Computed values

At the r2SCAN meta-GGA level, YAu11Ga (space group No. 12) shows an E_hull of 59 meV/atom, a cohesive energy per atom of 3.65 eV atom⁻¹, a DOS at EF of 0.32 per eV per atom, an unenhanced Sommerfeld coefficient γ of 9.6 mJ/(mol K²), a crystallographic density Dx of 15.86 g cm⁻³ and an E_form (SOC) of -0.224 eV atom⁻¹.
At the r2SCAN meta-GGA level, Zr2Pd2AgAuIn2 (space group No. 115) shows an E_hull of 48 meV/atom, a cohesive energy per atom of 4.39 eV atom⁻¹, a DOS at EF of 0.39 per eV per atom, an unenhanced Sommerfeld coefficient γ of 7.36 mJ/(mol K²), a crystallographic density Dx of 10.4 g cm⁻³ and an E_form (SOC) of -0.566 eV atom⁻¹.
According to r2SCAN meta-GGA, Sc8IrPd2 (space group No. 12) has an E_hull of 18 meV/atom, a cohesive energy per atom of 4.92 eV atom⁻¹, a DOS at EF of 0.80 per eV per atom, an unenhanced Sommerfeld coefficient γ of 20.8 mJ/(mol K²), a crystallographic density Dx of 5.57 g cm⁻³ and an E_form (SOC) of -0.597 eV atom⁻¹.
According to r2SCAN meta-GGA, PtVS2 (space group No. 166) has an E_hull of 195 meV/atom, a cohesive energy per atom of 4.82 eV atom⁻¹, a DOS at EF of 0.33 per eV per atom, an unenhanced Sommerfeld coefficient γ of 3.12 mJ/(mol K²), a crystallographic density Dx of 8.21 g cm⁻³ and an E_form (SOC) of -0.744 eV atom⁻¹.